First-principles data

r2SCAN run on scandium gold germanide (Sc4Au3Ge) [R-3m] finished: energy above the convex hull = 57 meV atom⁻¹, atomization energy per atom = 4.61 eV atom⁻¹, D(EF) = 0.50 per eV per atom, bare Sommerfeld coefficient = 9.44 mJ/(mol K²), density ρ = 9.05 g/cm^3, formation energy per atom including spin-orbit coupling = -0.849 eV atom⁻¹
r2SCAN run on copper scandium sulfide (Cu4ScS4) [I-42m] finished: energy above the convex hull = 118 meV atom⁻¹, atomization energy per atom = 4.19 eV atom⁻¹, D(EF) = 0.64 per eV per atom, bare Sommerfeld coefficient = 13.59 mJ/(mol K²), density ρ = 4.42 g/cm^3